First-principles data

HSE06 predicts that a random alloy of Ge0.625Pb0.375Se (space group Pnma) has a calculated electronic band gap Eg with SOC included of 1.28 eV and a calculated Eg (direct) of 1.82 eV.
r2SCAN predicts that AgZnSn (space group C2/m) has a 4d orbital population per Ag atom (occupied states) of 9.8, a barycentre of the filled part of the Ag 4d band referenced to the Fermi energy of -5.30 eV, a 3d orbital population per Zn atom (occupied states) of 10, a barycentre of the filled part of the Zn 3d band referenced to the Fermi energy of -7.84 eV, a 5s orbital population per Sn atom (occupied states) of 1.7 and a barycentre of the filled part of the Sn 5s band referenced to the Fermi energy of -7.14 eV.
r2SCAN+rVV10 gives NiSe (space group R-3m, no. 166) a single-crystal elastic constant C11 of 97.6 GPa, a single-crystal elastic constant C12 of 42.5 GPa, a single-crystal elastic constant C13 of 20.6 GPa, a single-crystal elastic constant C33 of 67.2 GPa, a single-crystal elastic constant C44 of 14.6 GPa and a single-crystal elastic constant C14 of -2.0 GPa.
r2SCAN with HSE06 band edges gives an interstitial hydrogen atom (H_i) in Ag2BiO3 (space group Pnn2, no. 34) (reservoirs: phases into which the host would decompose) an E_f(q = +1, EF = E_VBM) of -0.19 eV.
MACE-MPA-0 (machine-learned potential) gives Ca2SrZr2O7 (space group I4/mmm, no. 139) a lowest optical phonon frequency at Γ (imaginary shown as negative) of -126.0 cm⁻¹.
PBEsol gives ScBN2 (space group R3m, no. 160) a direction-averaged hole mass mh (harmonic mean) of 2.596 mₑ.
r2SCAN+rVV10 gives C6H5BrN2O (space group P21/c, no. 14) a single-crystal elastic constant C11 of 23.9 GPa, a single-crystal elastic constant C12 of 10.1 GPa, a single-crystal elastic constant C13 of 14.5 GPa, a single-crystal elastic constant C22 of 23.5 GPa, a single-crystal elastic constant C23 of 7.5 GPa and a single-crystal elastic constant C33 of 17.8 GPa.
HSE06 gives Na2(O2)Cl (space group C2/m, no. 12) a calculated Eg (direct) of 2.50 eV.
r2SCAN+rVV10 gives Ge44Sb14Se11Te31 glass (remark: a learned potential made the glass) a harmonic phonon specific heat at 100 K of 0.194 J/g·K, a harmonic phonon specific heat at 150 K of 0.223 J/g·K, a harmonic phonon specific heat at 200 K of 0.236 J/g·K, a harmonic phonon specific heat at 250 K of 0.243 J/g·K, a harmonic phonon specific heat at room temperature of 0.247 J/g·K and a harmonic phonon specific heat at 400 K of 0.251 J/g·K.
r2SCAN gives TiPd4Au4 (space group I4/mmm) a G-modulus of 51.7 GPa, an elastic modulus (E) of 141 GPa, a lateral contraction ratio ν of 0.36, a calculated density of 14.5 g/cm³, a bulk modulus −V(∂P/∂V) of 169 GPa and a universal anisotropy index (5G_V/GR + KV/KR − 6) of 0.76.
r2SCAN gives Zr2Co2Al (space group P4/mbm) a Co quadrupolar coupling magnitude of 35.7 MHz, a position of the highest-frequency peak in the cobalt NQR spectrum of 6.82 MHz, a Vzz at the Al nucleus of 1.93 ×10²¹ V/m², an EFG asymmetry parameter η at the Al site of 0.00, an Al quadrupolar coupling magnitude of 6.83 MHz and a position of the highest-frequency peak in the aluminum NQR spectrum of 2.05 MHz.
r2SCAN+rVV10 gives Gd2GeI2 (space group P-3m1, no. 164) (calculated at 300 K) a κph ∥ a of 7.3 W/mK, a κL,b of 7.3 W/mK and a phonon thermal conductivity parallel to c of 0.88 W/mK.
AM05 gives TaNbCo2Ag4 (space group P-4m2, no. 115) an E_f of 0.3 eV per atom.
r2SCAN gives SrBiO2(NO3) (space group Cm) a 6s orbital population per Bi atom (occupied states) of 1.6, an occupied Bi 6s band centre relative to the VBM of -8.19 eV, a 6p orbital population per Bi atom (occupied states) of 1.5, an occupied Bi 6p band centre relative to the VBM of -2.88 eV, a 2p orbital population per N atom (occupied states) of 1.8 and an occupied N 2p band centre relative to the VBM of -9.16 eV.
r2SCAN with HSE06 band edges predicts that a substitutional magnesium impurity at the aluminum site (Mg_Al) in CuZn2AlSe4 (space group I-42m, no. 121) has an acceptor ionization energy (0/-) of 0.11 eV and a (0/-) CTL below the CBM of 2.13 eV.
MN15 predicts that C12H10P2Te2 (space group P1, no. 1) has a calculated band gap Eg of 3.2 eV.
r2SCAN+rVV10 gives TaRuFeIn (space group F-43m) an E_f of -0.1 eV per atom.
r2SCAN+U gives Ba3MgW2O9 (space group C2, no. 5) an average electron effective mass of 1.50 mₑ.
r2SCAN+rVV10 gives a Pt (001) coating on tungsten carbide-structured TaN (10−10) (remark: this method failed its lab check) a work of separation of 2.66 J/m², a work of adhesion (limited to the metal's work of cohesion) of 2.66 J/m² and a contact angle of 86 °.
HSE06+D3 gives SrLaAsTe (space group R3m, no. 160) an E_f of -1.8 eV per atom.
r2SCAN predicts that BaUO2(PO4)F (space group P21/c) has a bulk modulus B of 59 GPa.
r2SCAN predicts that RbSrSb (space group P4/nmm, no. 129) has an atomic volume of 46 Å3/atom.
r2SCAN gives WIr2 (space group Pnma, no. 62) a C_abs/V of a small sphere in water (400–700 nm) of 6.3 μm²/μm³ and a C_abs/V of a small sphere in water (700–1350 nm) of 3.0 μm²/μm³.
PBEsol gives BaAlGaTe4 (space group P-42m, no. 111) an E_f of -0.8 eV per atom.
r2SCAN+rVV10 predicts that ordered Hg0.25Cd0.75Te (space group P-43m, no. 215) has an αV/3 at 100 K of 2.0 10⁻⁶/K, an αV/3 at 200 K of 3.8 10⁻⁶/K, an αV/3 at room temperature of 4.2 10⁻⁶/K, an αV/3 at 400 K of 4.4 10⁻⁶/K, an αV/3 at 500 K of 4.4 10⁻⁶/K and an αV/3 at 700 K of 4.5 10⁻⁶/K.
r2SCAN predicts that Sc2Mn3Ni (space group P63/mmc, no. 194) has a Re(ε) at 633 nm of -2.2 and an absorptive part ε2 of the complex permittivity for 633 nm light of 21.
r2SCAN+rVV10 shifted to the HSE06 gap predicts that K3Sc2SbTe6 (space group C2/m, no. 12) has an index of refraction at 589 nm for light polarized perpendicular to the ab-plane of 2.92, a refractive index nb at 589 nm of 3.96 and a refractive index at 589 nm for light polarized along a of 3.97.
r2SCAN+rVV10 shifted to the HSE06 gap predicts that Rb2Ag2NpTe4 (space group C2/m) has a principal refractive index at 589 nm (11° from a) of 2.41, a principal refractive index at 589 nm (20° from b) of 2.64 and a principal index of refraction at λ = 589 nm with vibration direction 22° from c of 2.71.
r2SCAN + SOC gives hole carriers in SrAl2GeO6 (space group C2/c, no. 15) a Seebeck coefficient at 600 K and a carrier concentration of 1e+18 cm⁻³ of 699 μV/K, a Seebeck coefficient at 600 K and a carrier concentration of 1e+19 cm⁻³ of 501 μV/K, a Seebeck coefficient at 600 K and a carrier concentration of 1e+20 cm⁻³ of 306 μV/K and a Seebeck coefficient at 600 K and a carrier concentration of 1e+21 cm⁻³ of 135 μV/K.
r2SCAN gives Zr3IrGa3 (space group Cmcm, no. 63) a Re(ε) at 633 nm of -2.2 and an absorptive part ε2 of the complex permittivity for 633 nm light of 18.
HSE06 + SOC predicts that hole carriers in Ca2AsI (space group R-3m, no. 166) has a Seebeck coefficient at 900 K and a carrier concentration of 1e+18 cm⁻³ of 734 μV/K, a Seebeck coefficient at 900 K and a carrier concentration of 1e+19 cm⁻³ of 537 μV/K, a Seebeck coefficient at 900 K and a carrier concentration of 1e+20 cm⁻³ of 347 μV/K and a Seebeck coefficient at 900 K and a carrier concentration of 1e+21 cm⁻³ of 193 μV/K.
r2SCAN+rVV10 predicts that C8H18N2O9 (space group P2/c) has an atomic volume of 8 Å3/atom.